Simulation summary

We ran r2SCAN meta-GGA on Mg2MnCuSi2 (P4/nmm) and found that its E<sub>f</sub> is -0.20 eV/atom. When Zn<sub>2</sub>MgSe<sub>3</sub> (No. 119) is calculated with WC, the E<sub>f</sub> is -0.82 eV/atom. When AlCuTi<sub>2</sub> (No. 139) is calculated with MACE-MPA-0 (machine-learned potential), the E<sub>f</sub> is -0.24 eV/atom. When Ba<sub>3</sub>GeTe (No. 62) is calculated with r2SCAN meta-GGA, the E<sub>f</sub> is -1.15 eV/atom. We ran GGA-PBEsol on ZrRuSi (P-62m) and found that its E<sub>f</sub> is -0.98 eV/atom. When Rb<sub>2</sub>SeO<sub>3</sub> (No. 164) is calculated with r²SCAN+rVV10, the E<sub>f</sub> is -1.62 eV/atom. Experimentally, Rb2SeO3 (phase not stated) has a formation enthalpy of -973.17 kJ/mol (powder, 298.15 K, solution calorimetry). We ran GGA-PBEsol on NbTiC<sub>2</sub> (No. 123) and found that its E<sub>f</sub> is -0.81 eV/atom. When Ti<sub>2</sub>AsTe<sub>2</sub> (No. 166) is calculated with GGA-PBE, the E<sub>f</sub> is -0.80 eV/atom.